Calculated properties

* LiScZr2O6 (R3, rhombohedral): N12-SX conventional cell volume (hexagonal axes, Z = 3) 358.1 Å³
* Sr2Si(CN2)4 (I-42m, tetragonal): r2SCANh cell volume V 424.2 Å³, number of formula units Z 2